DFT results

We ran LDA on tetragonal Mo₃Pd₂ (I4/mmm) and found that its electronic density of states near the Fermi level (within about 0.2 eV) is 0.930 states/eV per atom.
When rhombohedral Sc₅SeS₄ (R3̄m) is calculated with r2SCAN with the coupling to phonons, the r2SCAN electronic specific heat coefficient γ, including any spin-orbit correction is 25.09 mJ/(mol K²).
We ran r2SCAN+rVV10 on triclinic KInPuCl₅ (P1̄) and found that its μ0M is 0.23 T.
We ran r2SCAN on trigonal Sc₃In₂GaN₆ (P3m1) (+2.25% shear strain between [1-100] and [0001]) and found that its lowest zone-centre optic mode frequency (negative when imaginary) is 57.41 cm-1, its average ε∞ is 6.262 and its n∞ (orientational average) is 2.502.